BaSrNi2Rh4In8 in P2/m was studied in PET-OMat-S (machine-learned potential), where its lowest optical phonon at the zone centre (negative if imaginary) equals 46.55 cm⁻¹.
Within DFT-HSE06, ordered Mg0.75Zn0.25Te in P-43m is found to have a lowest optical phonon at the zone centre (negative if imaginary) of 57.58 cm⁻¹.
Li5InO4 in C2/m was studied in DFT-PBEsol, where its lowest optical phonon at the zone centre (negative if imaginary) equals 131.5 cm⁻¹, its mean electronic relative permittivity equals 3.551 and its long-wavelength refractive index (mean over directions) equals 1.885.
Within DFT-PBEsol, TeSe3O in P1 (ε_biax = +1% in the (010) plane) is found to have a lowest optical phonon at the zone centre (negative if imaginary) of 35.70 cm⁻¹.
ordered SnS0.4Te0.6 in Cm (ε_biax = -2% in the (001) plane) was studied in DFT-r2SCAN, where its lowest optical phonon at the zone centre (negative if imaginary) equals 34.65 cm⁻¹.
Within DFT-HSE06, SrHfNiAs2 in I-4m2 is found to have a lowest optical phonon at the zone centre (negative if imaginary) of 76.52 cm⁻¹.
AgCu2GaS4 in I-42m was studied in PET-OMat-S (machine-learned potential), where its lowest optical phonon at the zone centre (negative if imaginary) equals 65.19 cm⁻¹.
Hg2Cd3S3Te2 in R3m was studied in PET-OMat-S (machine-learned potential), where its lowest optical phonon at the zone centre (negative if imaginary) equals 13.15 cm⁻¹.
MgSnP2 in I-42d (+1.2% uniaxial deformation along [110]) was studied in DFT-r2SCAN, where its lowest optical phonon at the zone centre (negative if imaginary) equals 91.19 cm⁻¹, its mean electronic relative permittivity equals 8.134 and its long-wavelength refractive index (mean over directions) equals 2.852.
ordered Cd0.5Mg0.5Te in Pmm2 was studied in DFT-PBEsol, where its lowest optical phonon at the zone centre (negative if imaginary) equals 25.48 cm⁻¹.
Cs3RbS2 in P-4m2 (at 0.5 GPa) was studied in PET-OMat-S (machine-learned potential), where its lowest optical phonon at the zone centre (negative if imaginary) equals 36.16 cm⁻¹.
Within DFT-HSE06, MoAlO4 in Cmmm (on the lattice of MoInO4) is found to have a lowest optical phonon at the zone centre (negative if imaginary) of -276.6 cm⁻¹.
Within DFT-HSE06, ScMo2B4 in Immm is found to have a lowest optical phonon at the zone centre (negative if imaginary) of 205.7 cm⁻¹.
MgRhZn in Pm was studied in PET-MAD-S 1.6 (machine-learned potential) (remark: doubtful), where its lowest optical phonon at the zone centre (negative if imaginary) equals 68.22 cm⁻¹.
Within DFT-PBEsol, Ni2AuAg in Fm-3m is found to have a lowest optical phonon at the zone centre (negative if imaginary) of 138.3 cm⁻¹.
Ca2Sc3GaTe8 in Pm was studied in PET-OMat-S (machine-learned potential), where its lowest optical phonon at the zone centre (negative if imaginary) equals 10.59 cm⁻¹.
MgMnC2O6 in R-3 was studied in DFT-HSE06, where its lowest optical phonon at the zone centre (negative if imaginary) equals 178.1 cm⁻¹.
ordered Hg0.25Zn0.75Te in R3m was studied in DFT-r2SCAN, where its lowest optical phonon at the zone centre (negative if imaginary) equals 22.45 cm⁻¹, its mean lattice thermal conductivity at 300 K equals 2.481 W/(m K), its lattice thermal conductivity across the c axis at 300 K equals 3.091 W/(m K) and its mean lattice thermal conductivity at 300 K with a single isotope of each element equals 2.537 W/(m K).
BaCaBeSb2 in Cmc2_1 (2 GPa) was studied in DFT-r2SCAN, where its lowest optical phonon at the zone centre (negative if imaginary) equals 56.01 cm⁻¹.
TiAu2 in I4/mmm (ε_biax = +1.2% in the (100) plane) was studied in DFT-PBEsol, where its lowest optical phonon at the zone centre (negative if imaginary) equals 117.5 cm⁻¹.
Within DFT-PBEsol, LuWO4 in P2/c (10 GPa) is found to have a lowest optical phonon at the zone centre (negative if imaginary) of 99.23 cm⁻¹.
Within DFT-PBEsol, Zr3Pd4P4 in I-42m is found to have a lowest optical phonon at the zone centre (negative if imaginary) of -47.58 cm⁻¹.
SrAuSi in P6_3/mmc was studied in HISS, where its lowest optical phonon at the zone centre (negative if imaginary) equals 53.01 cm⁻¹.
Within PET-OMat-S (machine-learned potential), Fe4Al3 in I4/mmm (+1.5% uniaxial deformation along [001]) is found to have a lowest optical phonon at the zone centre (negative if imaginary) of 124.5 cm⁻¹.